Calculated properties

Calculations on n-type conduction in CuInSeS [Cc, #9] with HSE06 with spin–orbit coupling yield a thermoelectric power at 900 K and a carrier density of 1e+18 cm⁻³ of -375 uV/K, a thermoelectric power at 900 K and a carrier density of 1e+19 cm⁻³ of -192 uV/K and a thermoelectric power at 900 K and a carrier density of 1e+20 cm⁻³ of -70 uV/K.
Calculations on WMo₂O₆ [Pbcn, #60] with r2SCAN+U (remark: without scattering by spins) yield an a-axis lattice thermal conductivity κ_lat at 300 K (r2SCAN+U, phonon BTE) of 19.33 W/m·K, a lattice thermal conductivity along the b axis at 300 K (BTE, r2SCAN+U) of 14.02 W/m·K, a κph ∥ c (300 K, BTE, r2SCAN with Hubbard U) of 20.68 W/m·K, a largest eigenvalue of κ_lat (r2SCAN+U, phonon BTE, T = 300 K) of 20.68 W/m·K and an average κL at 300 K without isotope scattering (r2SCAN+U, phonon BTE) of 18.49 W/m·K.
With r2SCAN with spin–orbit coupling, we obtain for n-type conduction in La₂ZnTi₂O₈ [P4̄m2, #115] a thermoelectric power at 900 K and a carrier density of 1e+18 cm⁻³ of -666 uV/K, a thermoelectric power at 900 K and a carrier density of 1e+19 cm⁻³ of -468 uV/K, a thermoelectric power at 900 K and a carrier density of 1e+20 cm⁻³ of -270 uV/K and a thermoelectric power at 900 K and a carrier density of 1e+21 cm⁻³ of -83 uV/K.
Calculations on Ag₄SO₄ [I4̄2m, #121] with r²SCAN yield an imaginary part of the dielectric constant due to interband transitions at 3 eV of 2.1 and an imaginary part of the dielectric constant due to interband transitions at 5 eV of 3.2.
With r2SCAN with spin–orbit coupling, we obtain for MnFePd4Ga2 [P4/mmm] a dimensionless magnetic hardness (κ) of 0.52, a theoretical maximum energy product of 128 kJ/m³ and a spin magnetization of 0.80 T.
With r2SCAN+rVV10, we obtain for the cubic BeS(110)/cubic ScNiBi(110) interface an interface separation energy of 0.72 J/m², a shortest interatomic distance across the interface of 2.22 angstrom and an interfacial dipole shift of 0.84 eV.
Calculations on K2FeCl5·H2O [Pnma] with r2SCAN+U yield an effective mass of holes in the b direction of 3.6 m₀, a mh* along a of 12 m₀ and a c-axis hole mass mh,c of 39 m₀.
With PBEsol, we obtain for Ca4Mg2Sb3As [Cm] (remark: doubtful) a one-third of the trace of the high-frequency dielectric tensor of 10.53 and a directionally averaged long-wavelength refractive index of 3.245.
Calculations on HfSn₂S₅Se [P3m1, #156] (using the HfTi₂S₅Se cell parameters) with rVV10 (remark: doubtful: the gap is so narrow that the bands may be crossed or inverted) yield a calculated direct band gap of 0.818 eV.
With r²SCAN, we obtain for HfTaCu [P4/nmm, #129] a free-carrier plasma energy without interband screening of 5.15 eV, a lowest principal unscreened plasma frequency of 3.32 eV, an energy of the lowest-lying plasmon of 19.10 eV, a fraction of incident sunlight absorbed by an opaque specimen of 43 %, a luminous transmittance T_lum for a 10 nm thin film of 20 % and a width of the hyperbolic region of 0.00 eV.
With LDA, we obtain for La₂Au [R3̄m, #166] (using the La₂Rh cell parameters) an electronic density of states near the Fermi level (within about 0.2 eV) of 1.266 states/eV per atom and a mean Fermi speed of 3.100 10⁵ m/s.
Calculations on 1L-WSTe/1L-MoSeTe with r2SCAN+rVV10 yield an interlayer binding energy per unit area of 17.8 meV Å⁻², an interlayer distance of 3.97 angstrom and a dipole-induced potential step at the interface of -0.0308 eV.